Within r2SCAN with independent particles and HSE06's gap, where absorption reaches 1 per μm, Ca₂HgTeO₆ in P1̄, triclinic (gap: HSE06, wavelength: 589, thickness: 500) is found to have an optical absorption edge taken at α = 1 μm⁻¹ of 3.90 eV. Within PBEsol, B2 MgY in Pm3̄m, cubic (remark: without LO-TO splitting) is found to have a highest optical phonon frequency at Γ of 228 1/cm. Within PBEsol, CsC₂N₃ (cesium dicyanamide) in P1, triclinic is found to have a calculated density of 3.45 g/cm^3. In₂GaN₃ (indium gallium nitride) in P3̄m1, trigonal was studied in LDA, where its computed direct gap Eg,dir equals 0.676 eV. Within r2SCAN, CaEuSi4 in P-3m1 is found to have a net spin moment of 1.16 μB/atom. TlHoS₂ (thallium holmium sulfide) in R3̄m, rhombohedral was studied in r2SCAN+rVV10, where its volume per atom equals 25.4 Å³/atom. Within PBEsol+D3(BJ), Ga at the Cd position in ordered Cd₀.₅Hg₀.₅Te in P4̄m2, tetragonal (1 in 8) is found to have a computed HOMO-LUMO gap of 0.000 eV. Within r2SCAN, MgAl₂SiP₄ in I4̄, tetragonal is found to have a volume per atom of 20.7 Å³/atom. Within AMSET (r2SCAN's bands fitted to HSE06's, with spin-orbit coupling), 2H-LiNbS₂ in P6₃/mmc, hexagonal (temperature: 300, bands: hse06, carriers: holes, doping: 19) is found to have an AMSET-predicted Seebeck coefficient α at nh = 10¹⁹ cm⁻³ and T = 300 K of 216 μV/K. RuNbI6 in F222 was studied in r2SCAN+rVV10, where its volume per atom equals 33.7 Å³/atom. the Tm-Ti-Bi compound Tm₃TiBi₅ in P6₃/mcm, hexagonal was studied in r2SCAN+rVV10 (remark: 4f moments left out), where its net spin moment equals 0.00 μB/atom. Within r2SCAN, TlCuFeSe₂ (thallium copper iron selenide) in I4̄m2, tetragonal is found to have a maximum local magnetic moment of 3.16 Bohr magnetons and a magnetic polarization J of 0.00 T. Within r2SCAN, of the electrons alone, at long wavelengths, Pb₂SnF₆ (lead tin fluoride) in P2/c, monoclinic is found to have a birefringence δ of 0.039 and an optical refractive index of 1.854. Within HSE06, Ac₂MgSiO₆ in Fm3̄m, cubic is found to have a ΔEf of -3.25 eV/atom. Within r2SCAN+rVV10, SrIrPH in P6̄m2, hexagonal is found to have a ΔEf of -0.66 eV/atom. The (101) surface of PtS in P42/mmc (12.1 Å film) was studied in r2SCAN, where its mean NN distance equals 2.284 Å, its separation of the film's two opposite outermost atomic planes equals 10.45 Å and its shortest nearest-neighbor distance equals 2.227 Å. Within PBEsol, CdZn₃S₃Se in R3m, rhombohedral (-0.5% uniaxial strain along [0001]) is found to have a lowest q = 0 optical phonon frequency ν_opt (minus sign if imaginary) of 60.29 1/cm, a mean high-frequency relative permittivity of 6.504 and an orientationally averaged refractive index in the long-wavelength limit of 2.550. Ba₂Lu₂Be₂O₇ (barium lutetium beryllium oxide) in R3̄m, rhombohedral was studied in PBE, where its computed energy band gap equals 2.98 eV. Within PBEsol, α-germanium (at 1 GPa) is found to have a lattice parameter a of 5.644 Å, a calculated density of 5.366 g/cm^3, a mean NN distance of 2.444 Å, a minimum distance from Ge to its nearest neighbors of 2.444 Å, a maximum distance from Ge to its first-shell neighbors of 2.444 Å and a volume change of -1.433 %. In the lab, Ge (diamond, Fd-3m) at ambient pressure shows a = 5.658 Å (table headed low temperature). In the lab, Ge (α, Fd-3m) at ambient pressure shows a density of 5.32 g/cm³. Within PBE+D3, Na₂HgO₂ (sodium mercury oxide) in I4/mmm, tetragonal (-4.5% biaxial strain in the (001) plane) is found to have a strain energy per atom of 17.39 meV atom⁻¹ and a ⟨σ∥⟩ (tension positive) of -4.561 GPa. Within r2SCAN+D3(BJ), a sheet of LiOH in P4/nmm (1 layer) is found to have a cleavage energy Ecl of 0.42 J/m^2. Within r2SCAN, the Sc-Tc-Ag compound Sc₂TcAg₂ in I4/mmm, tetragonal is found to have a volume per atom of 18.0 Å³/atom. Within r2SCAN+rVV10, B₂TeO₆ in R3̄, rhombohedral is found to have a volume per atom of 11.0 Å³/atom. Tl₂MnVCl₆ (thallium manganese vanadium chloride) in Fm3̄m, cubic was studied in r2SCAN+rVV10, where its maximum local magnetic moment equals 4.38 Bohr magnetons, its magnetic polarization J equals 0.00 T and its FM stabilisation energy against the most favourable competing order equals -2.1 meV per magnetic atom.